Calculated properties

- Ca4SiO6 in R-3c, temperature: 300, mass of: Si, mass: 106.4: Boltzmann equation in r2SCAN, with Si's mass set to 106.4 average lattice thermal conductivity at 300 K (BTE, r2SCAN) with the atomic mass of one element changed 5.42 W/m·K, largest principal value of the r2SCAN BTE lattice thermal conductivity tensor at 300 K with the mass of one element artificially altered 6.15 W/m·K, lattice thermal conductivity along the least conductive direction at 300 K (BTE, r2SCAN, one element's atomic mass modified) 5.06 W/m·K, r2SCAN-BTE phonon thermal conductivity anisotropy factor (highest/lowest direction) at 300 K after changing the atomic mass of one element 1.21, isotopically pure average lattice thermal conductivity at 300 K (r2SCAN, BTE, one element's mass changed) 5.46 W/m·K, mean relative phonon linewidth at 300 K (BTE, r2SCAN, one element's mass changed) 2.15 %